Computed values

- Ca2AlGe2 (P4/mbm): DFT-r2SCAN density of states at the Fermi level 0.41 per eV per atom
- NiZr4S8 (C2/m): DFT-r2SCAN density of states at the Fermi level 0.30 per eV per atom